First-principles data

orthorhombic La₆NbNi (#59) by r²SCAN → volumetric mass density 6.28 g/cm3, cohesive energy 4.39 eV/atom, density of states at the Fermi energy 0.94 per eV per atom
trigonal YSi₃O (#164) by r2SCAN+rVV10 → volumetric mass density 3.45 g/cm3, cohesive energy 5.73 eV/atom